Calculated properties

We ran PBEsol+DMFT at 600 K with a fixed double counting on MnGaAl (P4/nmm, no. 129) (double counting: fixed, bands: pbesol, kelvin: 600) and found that its percentage of magnetic-ion-derived states at the poorer edge of the DMFT gap E_g, reported as 0 if E_g is zero or set by a wide band is 0.00 % and its mean persistent Mn moment (DMFT) is 2.26 Bohr magnetons.